DFT results

Crystal; Space group; Functional; Result
NiRhAl2; Pmma, no. 51; r²SCAN; "modulus of rigidity 67.2 GPa; Young's modulus 181 GPa; Poisson's ratio ν 0.34; mass density 7.13 g/cc; bulk modulus 194 GPa; A^U 6.4"
KAuI3; P21/c; r²SCAN+rVV10; "modulus of rigidity 6.4 GPa; Young's modulus 16.6 GPa; Poisson's ratio ν 0.30; mass density 5.43 g/cc; bulk modulus 14.1 GPa; A^U 1.9"
Pt3In2; P63/mmc, no. 194; r²SCAN; "modulus of rigidity 63.8 GPa; Young's modulus 167 GPa; Poisson's ratio ν 0.31; mass density 14.4 g/cc; bulk modulus 142 GPa; A^U 0.59"
Sc2HfZrAs4; P2/m; r²SCAN; "modulus of rigidity 67.9 GPa; Young's modulus 169 GPa; Poisson's ratio ν 0.24; mass density 6.78 g/cc; bulk modulus 109 GPa; A^U 0.84"
PaVO5; Pbcm, no. 57; r²SCAN; "modulus of rigidity 66 GPa; Young's modulus 174 GPa"
La3MnBi5; P63/mcm; r²SCAN+rVV10; "modulus of rigidity 19.8 GPa; Young's modulus 53.1 GPa; Poisson's ratio ν 0.34; mass density 9.41 g/cc; bulk modulus 56.0 GPa; A^U 0.28"
Ba4SnP4; P42/nmc, no. 137; r²SCAN+rVV10; "modulus of rigidity 20.1 GPa; Young's modulus 52.3 GPa; Poisson's ratio ν 0.30; mass density 4.45 g/cc; bulk modulus 43.3 GPa; A^U 0.31"
HoHP4O12; P21/c, no. 14; r²SCAN; "modulus of rigidity 31.4 GPa; Young's modulus 74.2 GPa; Poisson's ratio ν 0.18; mass density 3.50 g/cc; bulk modulus 37.0 GPa; A^U 0.50"
TiV2MoO10; Pc, no. 7; r²SCAN+rVV10; "modulus of rigidity 34 GPa; Young's modulus 82 GPa"
K6BaBr8; Fm-3m, no. 225; r²SCAN+rVV10; "modulus of rigidity 8 GPa; Young's modulus 19 GPa"
HfFeRhGa; F-43m, no. 216; r²SCAN; "modulus of rigidity 96.8 GPa; Young's modulus 245 GPa; Poisson's ratio ν 0.27; mass density 11.7 g/cc; bulk modulus 174 GPa; A^U 0.05"
VIr5; Cmmm; r²SCAN; "modulus of rigidity 224 GPa; Young's modulus 555 GPa; Poisson's ratio ν 0.24; mass density 20.1 g/cc; bulk modulus 355 GPa; A^U 0.26"
Mn3Ti2TcO9; P3c1, no. 158; r²SCAN+U; "modulus of rigidity 79 GPa; Young's modulus 208 GPa"
LiSiB6; Cmce, no. 64; r²SCAN; "modulus of rigidity 150 GPa; Young's modulus 347 GPa; Poisson's ratio ν 0.16; mass density 2.35 g/cc; bulk modulus 168 GPa; A^U 0.23"
Na2MgSi; P63/mmc, no. 194; r²SCAN; "modulus of rigidity 25.4 GPa; Young's modulus 59.9 GPa; Poisson's ratio ν 0.18; mass density 1.74 g/cc; bulk modulus 29.5 GPa; A^U 0.42"
BaPd4Pt; Cmmm; r²SCAN; "modulus of rigidity 47.9 GPa; Young's modulus 127 GPa; Poisson's ratio ν 0.33; mass density 10.9 g/cc; bulk modulus 120 GPa; A^U 0.23"